Calculated properties

WFeIr6 [P4/mmm] was studied in r2SCAN, where its polycrystalline shear wave velocity equals 3.181 km/s and its Debye temperature from elastic constants equals 434.4 K. Within PBEsol, Al3GaC2O2 [Fmm2] is found to have a polycrystalline shear wave velocity of 4.829 km/s and a Debye temperature from elastic constants of 708.6 K. Within PBEsol, SrCa5Se6 [C2/m] is found to have a polycrystalline shear wave velocity of 2.875 km/s and a Debye temperature from elastic constants of 319.9 K. Within MACE-MPA-0 (machine-learned potential), Sc2Pd12BiSb [I4/mmm] is found to have a polycrystalline shear wave velocity of 2.204 km/s and a Debye temperature from elastic constants of 288.1 K. Mg8Sn3Ge [Pm-3m] was studied in PBEsol, where its polycrystalline shear wave velocity equals 2.872 km/s and its Debye temperature from elastic constants equals 326.5 K. Within PBEsol, PtCu3 [Cmmm] is found to have a polycrystalline shear wave velocity of 2.303 km/s and a Debye temperature from elastic constants of 332.4 K. MnFe2PdNi2 [P4mm] was studied in r2SCAN, where its polycrystalline shear wave velocity equals 2.827 km/s and its Debye temperature from elastic constants equals 406.9 K. K6PbGeSe6 [Cm] was studied in PBEsol, where its polycrystalline shear wave velocity equals 1.563 km/s and its Debye temperature from elastic constants equals 162.4 K.